Simulation summary

crystal  space group  case  theory  result
KCa4As3  P4/mmm  -  HSE06  theoretical direct band gap 1.09 eV
Ba3HfRe2O9  Cmmm  -  r2SCAN  highest magnetic moment on any atom 1.23 Bohr magnetons; magnetization 0.00 T; min(E_non-FM) − E_FM -433 meV per magnetic atom
KSrRuO4  P4/nmm  -  r2SCAN+rVV10  E_f -2.00 eV atom⁻¹
orthorhombic Ba3PbO  Imma, #74  without spin polarization  PBE  ρ_calc 6.28 g/cm3; cohesive energy (E_coh) 3.73 eV atom⁻¹; density of states at the Fermi level 0.04 per eV per atom
rock salt LaTe  Fm-3m, #225  -1.5% (111) biaxial strain  PBE  density of states N(E) averaged over approximately E_F ± 0.2 eV 0.587 states/eV per atom; Fermi-surface average of v_F 7.818 10⁵ m/s; strain energy E_s 1.451 meV per atom; average in-plane normal stress (+ tensile, − compressive) -0.507 GPa
orthorhombic Th2PaPd5  Amm2, #38  -  r2SCAN  E_f -0.78 eV atom⁻¹
Ca3MgPt2  P21/m  -  r2SCAN+rVV10  photon-energy span of the hyperbolic band 0.00 eV; CIELAB chroma C*_ab 19; lightness in CIE L*a*b* colour space 83; red–green coordinate a* -6; b* 18; smallest principal plasma frequency ħω_p 2.50 eV
rhombohedral B2PSb  R3m, #160  +2% (0001) biaxial strain  HSE06@PBE  theoretical minimum vertical band gap 1.966 eV